SrMn2O4 (C2/c) | GGA-PBE (remark: doubtful) | harmonic mean of the directional hole effective masses 2.310 m_0
CaAgBi (P63mc) | HSE | calculated bandgap energy 0.13 eV
2H-tungsten(IV) sulfide, two-dimensional (2D) nanosheet, number of layers: 3 | rev-vdW-DF2 | cleaving energy 0.38 J/m²
Tl2BeSiTe4 (I-42m) | r2SCAN+rVV10 | heat of formation -0.30 eV per atom